Calculated properties

1. MoS2/In2Se3-tet bilayer: r²SCAN+rVV10 with HSE06 band edges conduction band lineup (MoS2 measured from In2Se3-tet) -0.177 eV
2. MgI2/SnSe2 bilayer: r²SCAN+rVV10 with HSE06 band edges conduction band lineup (MgI2 measured from SnSe2) 2.54 eV
3. PtS2/PtSSe bilayer: r²SCAN+rVV10 with HSE06 band edges conduction band lineup (PtS2 measured from PtSSe) -0.290 eV
4. Cu2WS4 on GaSe: r²SCAN+rVV10 with HSE06 band edges conduction band lineup (Cu2WS4 measured from GaSe) -0.503 eV
5. AlOCl/Mo0.75W0.25Se2 bilayer: r²SCAN+rVV10 with HSE06 band edges conduction band lineup (AlOCl measured from Mo0.75W0.25Se2) 2.35 eV
6. HfNBr/GaGeTe bilayer: r²SCAN+rVV10 with HSE06 band edges conduction band lineup (HfNBr measured from GaGeTe) -0.355 eV